Simulation summary

When BClBrI (space group P21/m) is calculated with DFT (LDA), the lowest q = 0 optical phonon frequency ν_opt (minus sign if imaginary) is 25.43 cm⁻¹.
We ran r²SCAN+rVV10 on In2Li2TeSe3 (space group C2) and found that its electron effective mass along a direction 11° from [10−1] is 0.24 mₑ, its electron effective mass along [010] is 0.25 mₑ and its electron mass 30° off the ab-plane normal is 0.28 mₑ.